Computed values

PET-OMat-S (machine-learned potential) predicts that tetragonal Ag₄Zr (I4/m, no. 87) has a unit cell volume (10 atoms) of 183.8 Å³ and a volume per atom of 18.38 Å³.
hybrid DFT (HSE06) predicts that orthorhombic Pd₃Nb₂ (Immm, no. 71) has a volume of the unit cell (Z = 2) of 157.2 Å³.
PET-OMat-S (machine-learned potential) predicts that rhombohedral indium sulphide (In₂S₃) (R3̄c, no. 167) has a unit cell volume (hexagonal axes) of 687.9 Å³ and a number of formula units Z of 6.
DFT-PBE gives MnCoP (P-62m) a volume of the conventional unit cell of 101.6 Å³ and a number of atoms in the cell of 9.
DFT (r2SCAN) predicts that tetragonal Ba₄GeP (P4/mmm, no. 123) has a volume of the conventional unit cell (6 atoms) of 241.9 Å³ and a volume per atom of 40.31 Å³.
hybrid DFT (HSE06) predicts that Y2PtAg (Fm-3m) has a volume of the conventional unit cell of 358.2 Å³ and a number of atoms in the cell of 16.
DFT (r2SCAN) gives monoclinic Ge₃SnSi₂N₈ (Pm, no. 6) a unit-cell volume of 172.0 Å³ and a number of formula units Z of 1.
r2SCAN+rVV10 gives CuC3N7H4 (P-1) a unit-cell volume of 325.5 Å³ and a number of formula units Z of 2.